r2SCAN+rVV10 run on triclinic C₈H₈O₄Zn (#2) finished: H–C nearest-neighbor distance = 1.09 Å, C–O nearest-neighbor distance = 1.26 Å, Zn–O nearest-neighbor distance = 1.91 Å
r2SCAN meta-GGA run on hexagonal CaMgIn (#189) finished: Mg–In nearest-neighbor distance = 3.02 Å, Ca–In nearest-neighbor distance = 3.26 Å
r2SCAN+rVV10 run on rhombohedral Sr₂Cu₂Al (#166) finished: Cu–Al nearest-neighbor distance = 2.48 Å, Sr–Cu nearest-neighbor distance = 2.97 Å
r2SCAN meta-GGA run on CuAg5Zn2 (Amm2) finished: Ag–Zn nearest-neighbor distance = 2.73 Å, Cu–Ag nearest-neighbor distance = 2.77 Å, shortest Ag–Ag bond length = 2.78 Å
r2SCAN meta-GGA run on MnCo3N (Pm-3m) finished: Co–N nearest-neighbor distance = 1.87 Å, Mn–Co nearest-neighbor distance = 2.65 Å
r2SCAN meta-GGA run on rhombohedral LaGa₃(BO₃)₄ (#155) finished: B–O nearest-neighbor distance = 1.36 Å, Ga–O nearest-neighbor distance = 1.92 Å, La–O nearest-neighbor distance = 2.43 Å
r2SCAN meta-GGA run on tetragonal YMg₂Sn₂ (#123) finished: shortest Sn–Sn bond length = 2.76 Å, Mg–Sn nearest-neighbor distance = 2.90 Å, Y–Sn nearest-neighbor distance = 3.40 Å
r2SCAN meta-GGA run on MnTh2N3 (Immm) finished: Mn–N nearest-neighbor distance = 1.90 Å, Th–N nearest-neighbor distance = 2.44 Å
r2SCAN meta-GGA run on GdYCu2O2Se2 (P4mm) finished: Y–O nearest-neighbor distance = 2.24 Å, Gd–O nearest-neighbor distance = 2.27 Å, Cu–Se nearest-neighbor distance = 2.50 Å
r2SCAN meta-GGA run on monoclinic Mn₂Cu₅Au₅ (#12) finished: shortest Cu–Cu bond length = 2.59 Å, Cu–Au nearest-neighbor distance = 2.65 Å, Mn–Cu nearest-neighbor distance = 2.70 Å, Mn–Au nearest-neighbor distance = 2.71 Å
r2SCAN meta-GGA run on tetragonal PrCu₂Sn₂ (#129) finished: Cu–Sn nearest-neighbor distance = 2.53 Å, Pr–Cu nearest-neighbor distance = 3.37 Å
r2SCAN meta-GGA run on orthorhombic Mg₃Pd₂Sn (#65) finished: Mg–Pd nearest-neighbor distance = 2.79 Å, Pd–Sn nearest-neighbor distance = 2.84 Å, Mg–Sn nearest-neighbor distance = 2.86 Å
r2SCAN meta-GGA run on orthorhombic Ba₂TmCu₄O₈ (#65) finished: Cu–O nearest-neighbor distance = 1.82 Å, Tm–O nearest-neighbor distance = 2.36 Å, Ba–O nearest-neighbor distance = 2.73 Å
r2SCAN+rVV10 run on tetragonal KPdPSe₄ (#140) finished: P–Se nearest-neighbor distance = 2.22 Å, Pd–Se nearest-neighbor distance = 2.45 Å, K–Se nearest-neighbor distance = 3.38 Å
r2SCAN meta-GGA run on tetragonal W₂Ir₉Pt (#123) finished: W–Ir nearest-neighbor distance = 2.64 Å, shortest Ir–Ir bond length = 2.70 Å, Ir–Pt nearest-neighbor distance = 2.74 Å
r2SCAN meta-GGA run on monoclinic Ba₃P₁₄ (#14) finished: shortest P–P bond length = 2.15 Å, Ba–P nearest-neighbor distance = 3.29 Å
r2SCAN+rVV10 run on orthorhombic Pd₂Te₃ (#59) finished: Pd–Te nearest-neighbor distance = 2.61 Å
r2SCAN+U run on monoclinic KMnCmWO₆ (#4) finished: W–O nearest-neighbor distance = 1.83 Å, Mn–O nearest-neighbor distance = 2.11 Å, dNN(Cm–O) = 2.38 Å, K–O nearest-neighbor distance = 2.57 Å
r2SCAN meta-GGA run on monoclinic PdAuZn₄ (#12) finished: shortest Zn–Zn bond length = 2.61 Å, Pd–Zn nearest-neighbor distance = 2.65 Å, Au–Zn nearest-neighbor distance = 2.71 Å
r2SCAN meta-GGA run on monoclinic TlPaVO₅ (#15) finished: V–O nearest-neighbor distance = 1.78 Å, Pa–O nearest-neighbor distance = 2.13 Å, Tl–O nearest-neighbor distance = 2.64 Å
r2SCAN meta-GGA run on Ce2Y3PuS6 (C2/m) finished: Y–S nearest-neighbor distance = 2.75 Å, Pu–S nearest-neighbor distance = 2.85 Å, Ce–S nearest-neighbor distance = 2.87 Å
r2SCAN meta-GGA run on Ni2AuIn2 (P4/mbm) finished: shortest Ni–Ni bond length = 2.54 Å, Ni–In nearest-neighbor distance = 2.60 Å, Ni–Au nearest-neighbor distance = 2.70 Å
r2SCAN meta-GGA run on tetragonal MgHf₂Co₂ (#127) finished: Hf–Co nearest-neighbor distance = 2.64 Å, Mg–Co nearest-neighbor distance = 2.83 Å
r2SCAN meta-GGA run on tetragonal SrMn₂P₄ (#139) finished: Mn–P nearest-neighbor distance = 2.24 Å, Sr–P nearest-neighbor distance = 3.17 Å
r2SCAN+rVV10 run on BaLa5Te6 (C2/m) finished: La–Te nearest-neighbor distance = 3.20 Å, Ba–Te nearest-neighbor distance = 3.34 Å
r2SCAN meta-GGA run on orthorhombic BaAlGe₃ (#42) finished: Al–Ge nearest-neighbor distance = 2.64 Å, Ba–Ge nearest-neighbor distance = 3.44 Å
r2SCAN meta-GGA run on orthorhombic SrRu₂Sn₃ (#63) finished: Ru–Sn nearest-neighbor distance = 2.64 Å, Sr–Sn nearest-neighbor distance = 3.22 Å
r2SCAN meta-GGA run on BaCu2Ga2 (I4/mmm) finished: Cu–Ga nearest-neighbor distance = 2.42 Å, Ba–Cu nearest-neighbor distance = 3.56 Å
r2SCAN+rVV10 run on monoclinic FeAuTe₄ (#12) finished: Fe–Te nearest-neighbor distance = 2.67 Å, Au–Te nearest-neighbor distance = 2.70 Å
r2SCAN meta-GGA run on CaCoAuP (P4/nmm) finished: Co–P nearest-neighbor distance = 2.21 Å, shortest Au–Au bond length = 2.70 Å, Ca–P nearest-neighbor distance = 3.02 Å
r2SCAN meta-GGA run on Y2Ni3RuSi4 (P-4m2) finished: Ni–Si nearest-neighbor distance = 2.31 Å, Ru–Si nearest-neighbor distance = 2.36 Å, Y–Ni nearest-neighbor distance = 3.01 Å
r2SCAN meta-GGA run on hexagonal Mg₂Rh₁₂B₇ (#174) finished: Rh–B nearest-neighbor distance = 2.05 Å, Mg–Rh nearest-neighbor distance = 2.70 Å